Computed values

## ZrCo$_4$Cd (#216)
r2SCAN results
conventional cell volume (Z = 4): 330.2 Å³

## Al4P3N (Amm2)
GFN1-xTB (tight binding) results
conventional cell volume (Z = 2): 309.7 Å³
volume per atom: 19.36 Å³

## zirconium(IV) silicate (#216)
PBE results
conventional cell volume (24 atoms): 570.4 Å³
volume per atom: 23.77 Å³

## Mn$_2$CoGe (#44)
r2SCAN results
conventional cell volume: 104.8 Å³
number of atoms in the cell: 8

## GaSbSeTe$_2$ (#12)
rVV10 results
conventional cell volume (20 atoms): 638.4 Å³

## Ba3ZrTi2O9 (P-3m1)
rigid-ion Morse (force field) results
conventional cell volume (15 atoms): 201.3 Å³

## FeN (I4/mmm)
PBEsol results
conventional cell volume (4 atoms): 32.31 Å³
volume per atom: 8.078 Å³

## SbTeSe4 (P2/m)
PBEsol results
conventional cell volume: 152.0 Å³
number of formula units Z: 1

## MgCd$_3$Pb$_2$O$_8$ (#166)
MACE-MPA-0 (machine-learned potential) results
conventional cell volume (hexagonal axes): 608.9 Å³
number of atoms in the cell: 42

## CuPbBi2 (P4/mmm)
LDA results
conventional cell volume: 99.62 Å³
number of atoms in the cell: 4
volume per atom: 24.90 Å³

## LiBO2 (P21/c)
r²SCAN+rVV10 results
conventional cell volume (Z = 4): 142.9 Å³

## Sn$_6$SiC (#156)
BEEF-vdW results
conventional cell volume: 239.6 Å³
number of formula units Z: 1

## InCuSnS$_3$ (#11)
PBEsol results
conventional cell volume (Z = 2): 238.6 Å³

## La$_2$ScO$_2$ (#139)
r2SCAN results
remark: doubtful: a missing or small moment may come from starting with too little spin, or none
conventional cell volume (10 atoms): 277.2 Å³

## B2 CuSc
PBE results
conventional cell volume: 34.68 Å³
number of atoms in the cell: 2

## Sr$_3$CaAg$_8$Al$_8$ (#107)
HISS results
conventional cell volume: 880.1 Å³
number of formula units Z: 2

## CaCdZnS$_3$ (#156)
PBE results
conventional cell volume: 153.9 Å³
number of formula units Z: 1

## GaAl7N8 (P4/mmm)
PBEsol results
conventional cell volume (16 atoms): 134.8 Å³

## Ga4S4TeSe (Imm2)
MACE-MPA-0+D3(BJ) (machine-learned potential) results
conventional cell volume (20 atoms): 499.1 Å³

## B4AlSbP2As2 (Imm2)
r2SCAN results
conventional cell volume: 300.2 Å³
number of formula units Z: 2

## LiAlS2 (R3m)
r2SCAN results
conventional cell volume (hexagonal axes, Z = 3): 206.4 Å³

## Rh$_4$Pd$_2$In$_2$C (#123)
r2SCAN results
conventional cell volume (9 atoms): 131.1 Å³
volume per atom: 14.57 Å³

## diamond cubic elemental silicon (#227)
GFN1-xTB (tight binding) results
conventional cell volume (8 atoms): 175.9 Å³
volume per atom: 21.99 Å³

## TiAgB (#63)
PBEsol results
conventional cell volume (12 atoms): 147.6 Å³
volume per atom: 12.30 Å³

## CaPd2PAs (I4mm)
MACE-MPA-0 (machine-learned potential) results
conventional cell volume (Z = 2): 181.8 Å³
volume per atom: 18.18 Å³

## Ca$_2$GaIrO$_6$ (#14)
r2SCAN results
conventional cell volume: 223.8 Å³
number of formula units Z: 2

## GeTe2 (Pbcn)
LDA results
conventional cell volume (12 atoms): 335.4 Å³

## ZrAs2O6F2 (P-3m1)
HSE06+D3 results
conventional cell volume (11 atoms): 170.4 Å³

## Ba7MgW8O32 (P1)
B3LYP results
conventional cell volume: 821.3 Å³
number of atoms in the cell: 48
volume per atom: 17.11 Å³

## Hf$_2$WSb (#123)
TPSS results
conventional cell volume (4 atoms): 78.61 Å³

## Te$_4$Se$_5$ (#1)
SevenNet-l3i5+D3(BJ) (machine-learned potential) results
conventional cell volume: 255.7 Å³
number of atoms in the cell: 9

## AlInP2 (P-4m2)
MACE-MPA-0 (machine-learned potential) results
conventional cell volume: 93.94 Å³
number of formula units Z: 1